First-principles data

compound	space group	theory	result
tetragonal Sr2Cu2CoO2S2	No. 139	r2SCAN shifted to the HSE06 gap	calculated blueshift of the absorption onset from the bandgap 0.09 eV; direct absorption onset at α = 10 μm⁻¹ 3.49 eV; direct absorption coefficient at 589 nm 0.00 per μm; ideal PCE at 0.5 μm absorber thickness (direct transitions only) 8.3 %
tetragonal CsAuSe2	No. 127	r2SCAN+rVV10	energy above the convex hull 0.0 meV atom⁻¹; cohesive energy (E_coh) 3.21 eV atom⁻¹; volumetric mass density 6.41 g/cm^3; ΔH_f (incl. SOC) -0.721 eV atom⁻¹
triclinic C19H11Cl2CuN3OS2	No. 2	r2SCAN+rVV10	energy above the convex hull 285 meV atom⁻¹; cohesive energy (E_coh) 5.24 eV atom⁻¹; volumetric mass density 1.83 g/cm^3
monoclinic Li2CoGeS4	No. 7	r2SCAN	average Bader charge of Li 0.89 e; average Bader charge of Co 0.96 e; average Bader charge of Ge 1.44 e; average Bader charge of S -1.04 e